DFT results

K3TaSe3Te in Cmc21; DFT-PBEsol; CBM effective mass: 1.04 m_0
zinc silicon arsenide in #160, at p = 6 GPa; MGGAC; density of states within about 0.2 eV of the Fermi energy: 0.046 states/eV per atom
C₃₀H₃₂N₂ in #2; r2SCAN+rVV10; conduction-band density-of-states effective mass: 5.8 m_0; CB effective density of states at room temperature: 3.5e+20 per cm³; energy separation between the two lowest conduction bands: 0.01 eV; density-of-states mass md* for holes: 17 m_0; hole effective density of states (Nv) at room temperature: 1.8e+21 per cm³; VB1–VB2 splitting: 0.12 eV
AlMo₂N in #187; DFT-PBEsol; atomic volume: 12.6 Å³ per atom
Hf₃Sr₂O₈ in #12, Li_Sr center; DD-RSH-CAM; (+1/0) defect level above the top of the valence band: 1.80 eV; (+1/0) defect level below the bottom of the conduction band: 5.84 eV; (0/-1) defect level above the top of the valence band: 2.24 eV; (0/-1) defect level below the bottom of the conduction band: 5.39 eV
In3O5 in P-1; DFT (r2SCAN); atomic volume: 13.7 Å³ per atom
AlInSe₂ in #15, (010) surface plane, t_film = 12.1 Å; TASK; surface ionization potential: 5.94 eV
Rh₂Mo in #62; HISS; density of states within about 0.4 eV of the Fermi energy: 0.450 states/eV per atom
Pt(111) on an AlF₃(112̄0) substrate; r2SCAN+rVV10; interfacial distance: 2.79 Å
SnRuCa₄ in #15; DFT (r2SCAN); μ_Ru: 0.81 μ_B; μ_Sn: -0.04 μ_B
PbFr₂I₂Cl₂ in #139; r2SCAN with spin–orbit coupling; valence-band spin splitting: 0.00 meV; spin-splitting parameter α of the valence band: 0.00 eV Å; conduction-band spin splitting Δc: 0.00 meV; spin-splitting coefficient αCB: 0.00 eV Å
perovskite gadolinium chromite; r2SCAN+U; mean Bader charge on gadolinium atoms: 2.16 e; mean Bader charge on chromium atoms: 1.85 e; mean Bader charge on oxygen atoms: -1.34 e